Pt2Ca2As (space group Immm)
functional: r2SCAN meta-GGA
wavelength of the reflectance dip: 450 nm
reflectance at the dip: 36 %

T′-CuLa2O4, chlorine substitutional on oxygen (4-fold site), substitution level 1/20
functional: r2SCAN meta-GGA
unit-cell edge length a: 4.042 Å
c lattice constant: 12.65 Å
⟨dNN⟩ (dopant site, 4-fold coordination): 2.690 Å
relative change in mean atomic volume: 2.789 %